Computed values

## Pt₃Se₄Te₂ (space group Cm), under 3 GPa pressure
r²SCAN+D3(BJ) results
near-Fermi-level density of states (DOS, window half-width ≈ 0.2 eV): 0.295 states/eV per atom

## SrAu₂Si₂ (space group I4/mmm)
r²SCAN results
N(E_F) with SOC: 0.42 per eV per atom